{"formula": "ZrS2", "sg": "Fm-3m", "xc": "DFT (PBEsol)", "volume of the unit cell (12 atoms) [Å³]": 236.9}